| Crystal | Symmetry | Theory | Result |
|---|---|---|---|
| orthorhombic NiK2P2 | Cmcm | r2SCAN+rVV10 | unit-cell volume (20 atoms) 447.4 Å³ |
| HfTi5N6 | P-31m | MACE-MPA-0 (machine-learned potential) | unit-cell volume (12 atoms) 123.0 Å³ |
| Pd4Au5 | C2/m | EAM (force field) | unit-cell volume 287.3 Å³; number of formula units Z 2 |
| Hf2NiAg3 | P4mm | PET-OMat-S (machine-learned potential) | unit-cell volume (Z = 1) 105.5 Å³; volume per atom 17.59 Å³ |
| orthorhombic ZnCdMg2O4 | Pmmm | vdW-DF-cx | unit-cell volume 86.09 Å³; number of formula units Z 1 |
| HfTiIr4 | F-43m | DFT (PBEsol) | unit-cell volume (24 atoms) 383.1 Å³; volume per atom 15.96 Å³ |
| tetragonal Al8Ga4AuPtLa2 | I4/mmm | HSE06 hybrid DFT | unit-cell volume (Z = 2) 614.0 Å³; volume per atom 19.19 Å³ |
| tetragonal cesium lead tribromide | P4/mbm | MACE-MPA-0 (machine-learned potential) | unit-cell volume 422.8 Å³; number of formula units Z 2 |
| WMoSe2Te2 | P-6m2 | SevenNet-0+D3(BJ) (machine-learned potential) | unit-cell volume 132.9 Å³; number of atoms in the cell 6 |
| rhombohedral Cd4PbSe5 | R3m | PET-OMat-S (machine-learned potential) | unit-cell volume (hexagonal axes) 953.3 Å³; number of formula units Z 3 |
| orthorhombic Ga2CuAuAg | Fmm2 | r2SCAN meta-GGA | unit-cell volume (20 atoms) 317.4 Å³ |
| tetragonal Ga2NiPd | P4/mmm | DFT (PBEsol) | unit-cell volume (Z = 1) 52.41 Å³ |
| tetragonal AlSnLuC2 | P-4m2 | DFT (PBE) | unit-cell volume (Z = 1) 88.31 Å³; volume per atom 17.66 Å³ |
| trigonal AlGa2P2As | P3m1 | GFN1-xTB (tight binding) | unit-cell volume 134.4 Å³; number of formula units Z 1; volume per atom 22.41 Å³ |
| hexagonal ZnSc6Te2 | P-62m | r2SCAN+rVV10 | unit-cell volume 198.5 Å³; number of formula units Z 1 |
| monoclinic Zn3Ni6Ti | P21/m | r2SCAN meta-GGA | unit-cell volume (20 atoms) 231.8 Å³ |